Simulation summary

Task: estimate the r²SCAN+rVV10 result for P-3m1 Ta2C(01-11) on F-43m GaP(110) (remark: this method failed a lab check: work of separation).
Answer: work of separation 2.09 J/m²

Q: What does r²SCAN+rVV10 give for the (010) surface of BeCdMg2S4 (No. 31)?
A: The surface energy is 0.57 J/m².

Q: What does r2SCAN give for Pb3(AsO4)2 (P21/c)?
A: The isochoric specific heat at 298 K is 0.285 J/(g K).

Q: What does r2SCAN give for InAg4F8 (No. 166)?
A: The nearest neighbours (In–F) is 2.11 Å and the nearest neighbours (Ag–F) is 2.18 Å.